DFT results

r²SCAN run on Cu3S2F2 [P21/c] finished: compression modulus = 56 GPa
r²SCAN run on Nb2PtSe6 [P-3m1, No. 164] finished: volume per atom = 24 A^3/atom
r²SCAN run on MoPd5Au4 [P4/mmm] finished: worst-axis ρ0λ = 22.2 ×10⁻¹⁶ Ω m²
r²SCAN run on LaBi6O4(PO4)4 [P-1, No. 2] finished: stiffness coefficient c24 = -10.9 GPa, stiffness coefficient c25 = 6.5 GPa, stiffness coefficient c26 = -1.8 GPa, stiffness coefficient c34 = -7.2 GPa, stiffness coefficient c35 = 0.1 GPa, stiffness coefficient c36 = 1.9 GPa
r²SCAN run on ZnAl2GeO6 [R3, No. 146], lattice fixed to that of ZnAl2SnO6 finished: wavenumber of the lowest-lying optical phonon at the Brillouin zone centre (negative if imaginary) = 107.3 cm^-1, mean high-frequency relative permittivity = 3.663, long-wavelength refractive index n∞ averaged over polarisation directions = 1.914, birefringence Δn (ne − no) = -0.042
HSE06 run on In3Al2AsSb4 [C2, No. 5] finished: calculated bandgap energy = 1.0 eV
r²SCAN run on ThMn2B2 [I4/mmm], (103) surface finished: electron work function = 3.2 eV
HSE06 run on wurtzite gallium nitride, As-F pair (As_N–F_i) (remark: As_N–F_i can rearrange into a lower defect; the host may rearrange around As_N–F_i(+3)) finished: spin magnetic moment in the +3 charge state = 0 Bohr magnetons
r²SCAN run on Cs10Pt3Ge4 [I-42m, No. 121] finished: volume per atom = 42 A^3/atom
r2SCAN+D3(BJ) run on HfS2 (hafnium disulfide) [Fd-3m, No. 227], (001)-oriented surface, 7.7 Å thick layer finished: surface electron affinity χ = 4.9 eV
HSE06 run on In6AsSb5 [P1, No. 1], Cd atom occupying an In lattice site (site 3 of 6), 1/18 substitution (remark: doubtful: it includes the strain energy of another functional's geometry) finished: ΔE_sub = 0.8 eV
r²SCAN run on ZrTa2C [Cmmm, No. 65], (100)-oriented surface, outermost layer ZrTa2C, subsurface ZrTa2C finished: shift of the outer Zr atoms toward the vacuum, relative to the slab midplane = -0.08 Å, shift of the outer Ta atoms toward the vacuum, relative to the slab midplane = -0.06 Å, shift of the outer C atoms toward the vacuum, relative to the slab midplane = 0.14 Å
r²SCAN run on LaMgIrZn2 [Imm2, No. 44] finished: stiffness coefficient c11 = 111 GPa, stiffness coefficient c12 = 63.0 GPa, stiffness coefficient c13 = 58.9 GPa, stiffness coefficient c22 = 110 GPa, stiffness coefficient c23 = 53.3 GPa, stiffness coefficient c33 = 106 GPa
r²SCAN run on Li4CuTeO6 [C2, No. 5] finished: hole effective mass along the a axis = 9.2 mₑ, b-axis hole mass mh,b = 37 mₑ
r2SCAN+U run on MgMnF4 [P21/c, No. 14] finished: Mn quadrupolar coupling magnitude = 29.8 MHz, max. NQR freq. (Mn) = 8.90 MHz
GGA-PBEsol run on Sc2Fe2CoAl [C2/m, No. 12] finished: heat of formation = -0.4 eV/atom
r2SCAN+rVV10 shifted to the HSE06 gap run on LiTl2RhBr6 [P-3m1] finished: refractive index n (λ → ∞) = 2.19, electronic dielectric constant = 4.78, n(589 nm) = 2.30, double refraction at long wavelengths = 0.055, birefringence (λ = 589 nm) = 0.070, direct absorption onset at α = 1 μm⁻¹ = 2.85 eV
r²SCAN run on Rh2AuZn8 [C2/m, No. 12] finished: bare Drude plasma energy = 5.12 eV, minimum unscreened plasma energy over polarizations = 4.67 eV, lowest plasmon energy = 14.44 eV, negative of the ratio of the real to the imaginary part of the permittivity at 633 nm = 0.28, percentage of solar radiation absorbed by an opaque slab = 37 %, T_vis of a 10 nm film = 27 %
HSE06 run on zinc-blende ZnSe, Cl-H pair (Cl_Se–H_i) (remark: shallow levels aren't counted) finished: minimum stable defect charge q = 0 e
r²SCAN run on Ca2HfZrP4 [P2/m, No. 10] (remark: without LO-TO splitting) finished: top zone-centre optical mode = 335 cm^-1
r2SCAN+DMFT at 600 K with a fixed double counting run on Pd2TiTl [Fm-3m], double counting: fixed, bands: r2scan, kelvin: 600 finished: magnetic-ion PDOS normalized to the total DOS at the poorer DMFT gap edge (0 when the gap is absent or determined by a wide band) = 0.00 %
r²SCAN run on CaSc4Zn5 [P4/mmm] finished: heat of formation = -0.4 eV/atom
r²SCAN run on Mg2Ni2Ga [C2/c, No. 15] finished: CIE 1976 lightness = 80, CIE 1976 a* coordinate = 1, color parameter b* = 4, C* (CIELAB color) = 4
r²SCAN run on Sr2RuRh3Si4 [P-4m2, No. 115] finished: compression modulus = 90 GPa